Q: What does HSEsol+SOC give for TiZn3 (space group P4/mmm)?
A: The unit cell volume (Z = 1) is 57.82 Å³ and the volume per atom is 14.45 Å³.

Q: What does PET-OMAD-S (machine-learned potential) give for ordered AlP0.5As0.5 (space group #160)?
A: The volume of the unit cell (hexagonal axes, 12 atoms) is 259.6 Å³.